DFT results

Compound; Space group; Method; Spin magnetic moment μ_S on the iridium atom [μ_B]
B2 YIr; Pm-3m; SCAN; 0.08